First-principles data

Q: What does DFT (r2SCAN) give for Zr3FeAu (space group Fmmm)?
A: The states at Fermi level with spin-orbit coupling is 0.90 per eV per atom.